{"compound": "Li4SnSiS6", "space_group": "P1", "system": "+4.5% uniaxial strain along [100], other dimensions held", "method": "r²SCAN", "absorption edge at α = 10 μm⁻¹ [eV]": 3.026, "reflectivity R(λ = 589 nm) [%]": 15.83, "RI at 589 nm": 2.322, "imaginary part of the refractive index at 589 nm": 0.000, "RI at 193 nm": 2.389, "imaginary part of the refractive index at 193 nm": 1.209}
{"compound": "Ga2InTi3", "space_group": "P4/mmm", "method": "r²SCAN", "Ga quadrupolar coupling constant C_Q (absolute value) [MHz]": 34.3, "highest Ga NQR frequency [MHz]": 17.2}
{"compound": "HoSrRbBr6", "space_group": "P-31c", "method": "r2SCAN+rVV10 shifted to the HSE06 gap", "n(E ⊥ c) at 589 nm": 1.74, "refractive index at 589 nm for light polarized along c": 1.73}
{"compound": "TiNbWAl", "space_group": "P4mm", "system": "(110) surface, 9.2 Å film", "method": "r2SCAN+D3(BJ)-ATM", "workfunction [eV]": 4.70}
{"compound": "ZrHfO4", "space_group": "Pc", "system": "lanthanum–silicon defect pair (La_{Zr}–Si_{Hf}), modeled as an ordered alloy", "method": "HSE06", "remark": "the host may rearrange around La_Zr–Si_Hf(+1)", "pairing energy (energy released on pairing) for La_{Zr}^0 + Si_{Hf}^+ → (La_{Zr}–Si_{Hf})^+ [eV]": 0.89}
{"compound": "La2CaO4", "space_group": "Fd-3m", "method": "r2SCAN+D3(BJ)", "static dielectric constant κ": 16.7}
{"compound": "Fe3Si2O8", "space_group": "P21/c", "method": "r2SCAN+U", "hull distance [meV per atom]": 44, "density ρ [g/cm^3]": 4.08, "experiment": "density = 4.09 g/cm³ (laihunite)"}
{"compound": "NiTa5", "space_group": "C2/m", "method": "r²SCAN", "ħω_p [eV]": 4.75, "square root of the mean-square Fermi velocity [×10⁵ m/s]": 4.33, "ρ_0λ product [×10⁻¹⁶ Ω m²]": 10.3, "ω_p,min [eV]": 3.63, "maximum plasma energy ħω_p [eV]": 5.31, "product of bulk resistivity and mean free path (ρ_0λ) along the optimal axis [×10⁻¹⁶ Ω m²]": 8.25}